Calculated properties

We ran DFT (r2SCAN) on orthorhombic LaSbO<sub>2</sub>Se (Cmcm) and found that its bulk modulus B is 86 GPa.
When monoclinic Rh<sub>4</sub>Ge<sub>3</sub>Si (Pm) is calculated with DFT (r2SCAN), the shortest Rh–Si bond length is 2.41 Å and the shortest Rh–Ge bond length is 2.46 Å.